Computed values

| Crystal | Symmetry | System | Functional | Work function [eV] |
|---|---|---|---|---|
| Mn5Ge | Cmmm | (001) surface, ending in 3 Mn over Mn2Ge | r2SCAN meta-GGA | 4.5 |